Simulation summary

* ThCu2Ge2 [P4/nmm]: r2SCAN+SOC cell volume V 175.5 Å³, number of atoms in the cell 10